DFT results

Ca2PbO4 (calcium plumbate) (Pbam) was studied in r²SCAN+rVV10, where its bulk modulus equals 122 GPa.
Within r²SCAN+rVV10, In2Sb2Se5 (P-3m1) is found to have a bulk modulus of 41 GPa.
Zr3NiIr2Ga3 (P-62m) was studied in r2SCAN, where its bulk modulus equals 169 GPa.
HSO3F (fluorosulfuric acid) (P2_12_12_1) was studied in r²SCAN+rVV10, where its bulk modulus equals 14 GPa.
fluorite-type niobium dihydride was studied in r2SCAN, where its bulk modulus equals 187 GPa.
Within r2SCAN, MoMnCo2 (P4/mmm) is found to have a bulk modulus of 201 GPa.
Sc4Ir2Zn (R-3m) was studied in r2SCAN, where its bulk modulus equals 118 GPa.
TiPdCuAl (F-43m) was studied in r2SCAN, where its bulk modulus equals 162 GPa.
Within r²SCAN+rVV10, LaGeBi (Cmcm) is found to have a bulk modulus of 64 GPa.
Within PET-MAD-S 1.6 (machine-learned potential), Ta4V3 (P6/mmm) is found to have a bulk modulus of 165 GPa.
BaCu3Al2 (Cmcm) was studied in r2SCAN, where its bulk modulus equals 69 GPa.
Within r2SCAN, MoMnSb (F-43m) is found to have a bulk modulus of 154 GPa.
Co6PdFe (Pmm2) was studied in PET-OMat-S (machine-learned potential), where its bulk modulus equals 157 GPa.
Hf2TiPd (P4/mmm) was studied in r2SCAN, where its bulk modulus equals 127 GPa.
Mg2ZrCu (I4/mmm) was studied in PET-OMat-S (machine-learned potential), where its bulk modulus equals 67 GPa.
Within r2SCAN, BaNi2Ge (Pmmn) is found to have a bulk modulus of 66 GPa.